* Hf2TiRh [P4/mmm]: r2SCAN meta-GGA volume of the unit cell 72.97 Å³, number of formula units Z 1
* Pd4Si [Cmmm]: GGA-PBEsol unit cell volume (10 atoms) 148.7 Å³
* BaAuBi [P-6m2]: r2SCAN+rVV10 conventional cell volume 97.71 Å³, number of formula units Z 1
* Eu3TlC [Pm-3m]: r2SCAN meta-GGA volume of the unit cell (Z = 1) 136.4 Å³
* Li6Ni2Ag intermetallic [C2/m]: r2SCAN meta-GGA cell volume (Z = 2) 247.7 Å³
* TiPtP [Pnma]: r2SCAN meta-GGA unit cell volume 174.4 Å³, number of atoms in the cell 12
* Ga3AlN2P2 [Cmm2]: MACE-MPA-0 (machine-learned potential) volume of the conventional unit cell 251.4 Å³, number of formula units Z 2
* CdZn3S4 [Pmn21]: r2SCANh conventional cell volume 334.4 Å³, number of atoms in the cell 16
* Fe [Fm-3m]: TPSS (remark: doubtful) unit-cell volume (4 atoms) 39.92 Å³
* Nb2P2SeS [Imm2]: PET-MAD-S 1.6 (machine-learned potential) cell volume V 202.3 Å³, number of formula units Z 2, volume per atom 16.86 Å³
* Co2GaAl intermetallic [Fm-3m]: r2SCAN meta-GGA volume of the unit cell 181.5 Å³, number of formula units Z 4, volume per atom 11.34 Å³
* ScTaO4 [P-1]: GGA-PBEsol unit cell volume 129.8 Å³, number of formula units Z 2
* zirconium molybdenum hydride ZrMoH [Amm2]: GGA-PBEsol unit cell volume (6 atoms) 77.83 Å³
* AcBeBrF4 [C2/m]: r2SCAN meta-GGA unit-cell volume (28 atoms) 512.4 Å³, volume per atom 18.30 Å³
* CaRh2Al2 [P4/mbm]: GGA-PBEsol unit cell volume (10 atoms) 159.2 Å³
* molybdenum manganese carbide Mo3Mn2C [I4/mmm]: r2SCAN meta-GGA volume of the unit cell 162.6 Å³, number of formula units Z 2